Within r²SCAN with HSE06 band edges, Ba_{Rb} in tetragonal Rb2Cu2TiS4 [P4_2/mcm] (at the chemical potential limit most favorable to the defect) (remark: further charges may be stable) is found to have a formation energy (EF = Eg/2) of 0.60 eV.

Within r2SCAN, monoclinic Sr3Cu2Ag4 [C2/m] is found to have a reflectivity at 450 nm of 58 %, a reflectivity at 550 nm of 63 %, a reflectivity at 633 nm of 58 % and a reflectivity at 650 nm of 58 %.

orthorhombic La2Pd2Pt6P [Amm2] was studied in r2SCAN, where its CIELAB lightness equals 80, its a* equals 1, its CIELAB yellow-blue coordinate b* equals 4 and its colour coordinate C* (CIELAB) equals 4.

monoclinic Tm2MoO6 [C2/c] was studied in r2SCAN, where its C44 equals 55.1 GPa, its C55 equals 72.7 GPa, its C66 equals 38.8 GPa, its C15 equals 26.9 GPa, its C25 equals 2.7 GPa and its C35 equals 3.8 GPa.